DFT results

Q: What does r²SCAN give for tetragonal Na2CaThF8 [No. 119]?
A: The mean Na Bader volume is 8.2 Å³, the mean Ca Bader volume is 11.4 Å³, the mean Th Bader volume is 17.1 Å³ and the mean F Bader volume is 15.2 Å³.

Task: estimate the r²SCAN result for monoclinic LiV2O6H [No. 15].
Answer: mean Li Bader volume 3.2 Å³, mean V Bader volume 7.4 Å³, mean O Bader volume 16.7 Å³ and mean H Bader volume 1.2 Å³

Q: What does r²SCAN give for tetragonal FeNiRh2 [No. 123]?
A: The mean Fe Bader volume is 10.0 Å³, the mean Ni Bader volume is 10.9 Å³ and the mean Rh Bader volume is 15.1 Å³.

Task: estimate the r²SCAN result for orthorhombic LiSmGe2 [No. 62].
Answer: mean Li Bader volume 3.5 Å³, mean Sm Bader volume 20.4 Å³ and mean Ge Bader volume 28.3 Å³

Task: estimate the r²SCAN result for trigonal MoMn8Ru3 [No. 156].
Answer: mean Mo Bader volume 15.4 Å³, mean Mn Bader volume 11.0 Å³ and mean Ru Bader volume 17.1 Å³

Task: estimate the r2SCAN+U+rVV10 result for tetragonal Tl2VBr5Cl [No. 107].
Answer: mean Tl Bader volume 30.2 Å³, mean V Bader volume 9.0 Å³, mean Br Bader volume 31.9 Å³ and mean Cl Bader volume 27.8 Å³

Q: What does r²SCAN give for ZrTi2NiPd3As4 [Pm]?
A: The mean Zr Bader volume is 13.5 Å³, the mean Ti Bader volume is 10.7 Å³, the mean Ni Bader volume is 13.0 Å³, the mean Pd Bader volume is 17.8 Å³ and the mean As Bader volume is 20.5 Å³.

Q: What does r²SCAN give for Na2BSO4F3 [P-1]?
A: The mean Na Bader volume is 8.5 Å³, the mean B Bader volume is 1.0 Å³, the mean S Bader volume is 3.5 Å³, the mean O Bader volume is 15.9 Å³ and the mean F Bader volume is 14.9 Å³.

Q: What does r²SCAN give for trigonal CaSi(PO4)2 [No. 147]?
A: The mean Ca Bader volume is 12.6 Å³, the mean Si Bader volume is 2.4 Å³, the mean P Bader volume is 2.7 Å³ and the mean O Bader volume is 13.5 Å³.

Q: What does r²SCAN give for AgCu2MnS4 [I-42m]?
A: The mean Ag Bader volume is 20.2 Å³, the mean Cu Bader volume is 13.0 Å³, the mean Mn Bader volume is 11.7 Å³ and the mean S Bader volume is 23.4 Å³.

Task: estimate the r2SCAN+rVV10 result for monoclinic C13H13NO2 [No. 9].
Answer: mean C Bader volume 8.9 Å³, mean H Bader volume 6.3 Å³, mean O Bader volume 16.5 Å³ and mean N Bader volume 11.0 Å³

Q: What does r2SCAN+U give for monoclinic Ca3CuNi2(PO4)4 [No. 15]?
A: The mean Ca Bader volume is 12.2 Å³, the mean Cu Bader volume is 11.3 Å³, the mean Ni Bader volume is 9.6 Å³, the mean P Bader volume is 2.8 Å³ and the mean O Bader volume is 15.0 Å³.

Q: What does r²SCAN give for Ta2Co3Rh3 [Pmmm]?
A: The mean Ta Bader volume is 12.4 Å³, the mean Co Bader volume is 11.6 Å³ and the mean Rh Bader volume is 15.9 Å³.

Task: estimate the r²SCAN result for Zr2O [P-3m1].
Answer: mean Zr Bader volume 18.6 Å³ and mean O Bader volume 11.1 Å³

Task: estimate the r²SCAN result for rhombohedral MnCu8Zn6 [No. 148].
Answer: mean Mn Bader volume 11.8 Å³, mean Cu Bader volume 12.7 Å³ and mean Zn Bader volume 13.0 Å³

Q: What does r²SCAN give for V3Rh4Zn [Pmma]?
A: The mean V Bader volume is 9.7 Å³, the mean Rh Bader volume is 16.9 Å³ and the mean Zn Bader volume is 11.1 Å³.

Task: estimate the r²SCAN result for monoclinic La4Pt5Au2 [No. 10].
Answer: mean La Bader volume 20.7 Å³, mean Pt Bader volume 24.8 Å³ and mean Au Bader volume 25.3 Å³

Q: What does r²SCAN give for monoclinic NaTa2Si2O8(PO4) [No. 9]?
A: The mean Na Bader volume is 9.8 Å³, the mean Ta Bader volume is 8.9 Å³, the mean Si Bader volume is 2.8 Å³, the mean P Bader volume is 2.8 Å³ and the mean O Bader volume is 17.0 Å³.

Task: estimate the r²SCAN result for NbCuGaAl [Pmmm].
Answer: mean Nb Bader volume 16.6 Å³, mean Cu Bader volume 14.9 Å³, mean Ga Bader volume 16.4 Å³ and mean Al Bader volume 10.8 Å³

Task: estimate the r²SCAN result for triclinic K2AgS8O26 [No. 2].
Answer: mean K Bader volume 20.2 Å³, mean Ag Bader volume 18.6 Å³, mean S Bader volume 4.1 Å³ and mean O Bader volume 16.8 Å³

Q: What does r²SCAN give for tetragonal FeNi6Sb [No. 123]?
A: The mean Fe Bader volume is 10.2 Å³, the mean Ni Bader volume is 11.3 Å³ and the mean Sb Bader volume is 16.2 Å³.

Task: estimate the r2SCAN+rVV10 result for monoclinic Na2HgIn2Cl6 [No. 12].
Answer: mean Na Bader volume 9.5 Å³, mean Hg Bader volume 42.5 Å³, mean In Bader volume 22.1 Å³ and mean Cl Bader volume 33.9 Å³

Q: What does r²SCAN give for orthorhombic Bi3ScO7 [No. 20]?
A: The mean Bi Bader volume is 16.5 Å³, the mean Sc Bader volume is 8.6 Å³ and the mean O Bader volume is 14.0 Å³.

Task: estimate the r²SCAN result for K3Y(PO4)2 [P-3m1].
Answer: mean K Bader volume 19.2 Å³, mean Y Bader volume 12.2 Å³, mean P Bader volume 2.8 Å³ and mean O Bader volume 16.8 Å³

Task: estimate the r²SCAN result for orthorhombic Pt3Bi2 [No. 72].
Answer: mean Pt Bader volume 20.5 Å³ and mean Bi Bader volume 21.3 Å³

Q: What does r²SCAN give for trigonal Rb3AcNb2O8 [No. 164]?
A: The mean Rb Bader volume is 27.2 Å³, the mean Ac Bader volume is 22.1 Å³, the mean Nb Bader volume is 11.9 Å³ and the mean O Bader volume is 20.1 Å³.

Q: What does r2SCAN+rVV10 give for La5Te5S [C2/m]?
A: The mean La Bader volume is 24.1 Å³, the mean Te Bader volume is 45.5 Å³ and the mean S Bader volume is 31.9 Å³.

Q: What does r²SCAN give for Au2InSn [Pm]?
A: The mean Au Bader volume is 23.8 Å³, the mean In Bader volume is 19.0 Å³ and the mean Sn Bader volume is 20.5 Å³.

Task: estimate the r2SCAN+rVV10 result for KLi(NH2)2 [Pnma].
Answer: mean K Bader volume 19.0 Å³, mean Li Bader volume 3.2 Å³, mean N Bader volume 18.6 Å³ and mean H Bader volume 4.0 Å³

Q: What does r²SCAN give for BaPd3O4 [Pm-3n]?
A: The mean Ba Bader volume is 18.3 Å³, the mean Pd Bader volume is 15.5 Å³ and the mean O Bader volume is 10.4 Å³.

Q: What does r²SCAN give for hexagonal SrZn2Ga3 [No. 191]?
A: The mean Sr Bader volume is 19.6 Å³, the mean Zn Bader volume is 17.0 Å³ and the mean Ga Bader volume is 21.2 Å³.

Task: estimate the r2SCAN+rVV10 result for tetragonal La5AlSe4 [No. 87].
Answer: mean La Bader volume 24.3 Å³, mean Al Bader volume 36.6 Å³ and mean Se Bader volume 33.3 Å³